When YNiRhGa2 (space group I-4m2) is calculated with DFT (r2SCAN), the principal EFG component V_zz at the Y site is -3.99 ×10²¹ V/m², the EFG asymmetry parameter η at the Y site is 0.00, the principal EFG component V_zz at the Ni site is -0.29 ×10²¹ V/m², the EFG asymmetry parameter η at the Ni site is 0.00, the magnitude of C_Q(Ni) is 1.14 MHz and the Ni NQR frequency ν_NQR (highest line) is 0.572 MHz.